First-principles data

[DFT (r2SCAN)] Mg₃Ag₂Ga₂ [Immm, #71]: average Bader volume of Mg = 6.9 Å³, average Bader volume of Ag = 30.8 Å³, average Bader volume of Ga = 23.2 Å³
[DFT (r2SCAN)] Ru₂PdGa₄ [I4/mmm, #139]: Ru 4d orbital occupancy per atom = 7.5, ruthenium 4d band centre (filled states only, Fermi level at zero) = -2.54 eV, Pd 4d orbital occupancy per atom = 9.3, palladium 4d band centre (filled states only, Fermi level at zero) = -4.24 eV, Ga 4s orbital occupancy per atom = 1.0, gallium 4s band centre (filled states only, Fermi level at zero) = -7.63 eV
[DFT (r2SCAN)] Nb₆RuAl [Pm3̄, #200]: R at λ = 450 nm = 61 %, R at λ = 550 nm = 66 %, R at λ = 633 nm = 70 %, R at λ = 650 nm = 71 %
[r2SCAN+rVV10] I4/mmm Ba3In2O6(001) on P-4m2 AlInP2(100) [zincblende (110)], fit 3: work per unit area to separate the interface into two free surfaces = 0.994 J m-2, minimum atom–atom distance between film and substrate = 1.79 Å, interface dipole potential = -2.85 eV
[hybrid DFT (HSE06)] Mg₂ZnPb₃Se₃Te₃ [P31m, #157]: lowest Γ-point phonon frequency excluding acoustic modes (imaginary reported as negative) = 38.23 cm^-1
[hybrid DFT (HSE06)] vanadium digermanide [I4/mmm, #139]: calculated band gap Eg = 0.00 eV
[DFT (r2SCAN)] La2Pd2Ga3 [C2/m]: unscreened plasma energy of the conduction electrons = 3.83 eV, minimum unscreened ħω_p over polarizations = 3.41 eV, ħω of the lowest plasmon = 12.91 eV, Q_LSP (−ε′/ε″) at 633 nm = 0.33, solar absorptivity of the opaque material = 38 %, daylight transmittance of a 10 nm film = 25 %
[DFT (r2SCAN)] Dy2Be2GeO7 [P-421m], at 600 K: 50% thermal conductivity accumulation frequency = 51 cm^-1, 90% thermal conductivity accumulation frequency = 259 cm^-1